{"compound": "MgCoTe2", "space_group": "P-4m2", "method": "HSE06", "remark": "not the ground state; doubtful", "net magnetic moment [μB per formula unit]": 3.0}
{"compound": "Pr2SiO4(CN2)", "space_group": "#2", "method": "r2SCAN+rVV10", "remark": "4f moments left out", "net magnetic moment [μB per formula unit]": 0.00}
{"compound": "VCo7", "space_group": "#225", "method": "r2SCAN", "net magnetic moment [μB per formula unit]": 9.74}
{"compound": "Y7ZrNb8O32", "space_group": "P1", "method": "r2SCANh", "remark": "the magnetic order is undecided", "net magnetic moment [μB per formula unit]": 1.00}
{"compound": "YNiP", "space_group": "#194", "method": "r2SCAN", "net magnetic moment [μB per formula unit]": 0.00}
{"compound": "Ti2InN", "space_group": "#129", "method": "r2SCAN", "net magnetic moment [μB per formula unit]": 0.00}
{"compound": "ZrAuIn", "space_group": "#216", "method": "r2SCAN", "net magnetic moment [μB per formula unit]": 0.00}
{"compound": "MoNi3", "space_group": "#221", "method": "HSE06", "remark": "another spin order may be lower", "net magnetic moment [μB per formula unit]": 2.1}
{"compound": "Co7CuN2", "space_group": "#123", "method": "HSE12s", "remark": "another spin order may be lower", "net magnetic moment [μB per formula unit]": 12.45}
{"compound": "SrMg2Pt", "space_group": "#63", "method": "r2SCAN+rVV10", "net magnetic moment [μB per formula unit]": 0.00}
{"compound": "Ca2CrRuO6", "space_group": "#148", "method": "r2SCAN+U", "net magnetic moment [μB per formula unit]": 0.00}
{"compound": "TiMo3C2N2", "space_group": "#156", "method": "LDA", "net magnetic moment [μB per formula unit]": 0.00}
{"compound": "CoAg", "space_group": "#221", "method": "r2SCAN", "remark": "another spin order may be lower", "net magnetic moment [μB per formula unit]": 1.97}
{"compound": "MoReTe4", "space_group": "#187", "method": "LDA", "net magnetic moment [μB per formula unit]": 0.08}
{"compound": "LaNiMn2N3", "space_group": "#182", "method": "r2SCAN", "net magnetic moment [μB per formula unit]": 0.00}
{"compound": "Cd6InSb4I3", "space_group": "#146", "method": "r2SCAN", "net magnetic moment [μB per formula unit]": 0.00}
{"compound": "BeVO2(PO4)", "space_group": "#1", "method": "r2SCAN", "net magnetic moment [μB per formula unit]": 0.00}
{"compound": "Mg23GeN16", "space_group": "#1", "method": "r2SCANh", "net magnetic moment [μB per formula unit]": 0.00}
{"compound": "LaEuPd6Au4", "space_group": "Immm", "method": "PBEsol", "remark": "another spin order may be lower", "net magnetic moment [μB per formula unit]": 6.77}
{"compound": "Cu2Al2SeS3", "space_group": "#5", "method": "r2SCAN+rVV10", "net magnetic moment [μB per formula unit]": 0.00}
{"compound": "CoMnO3", "space_group": "#148", "method": "r2SCAN", "net magnetic moment [μB per formula unit]": 0.00}
{"compound": "Ta2Mn", "space_group": "#140", "method": "r2SCAN", "net magnetic moment [μB per formula unit]": 1.37}
{"compound": "GaAl3Te6", "space_group": "#6", "method": "r2SCAN", "net magnetic moment [μB per formula unit]": 0.00}
{"compound": "Cd2PI", "space_group": "I-42d", "method": "r2SCAN+rVV10", "net magnetic moment [μB per formula unit]": 0.00}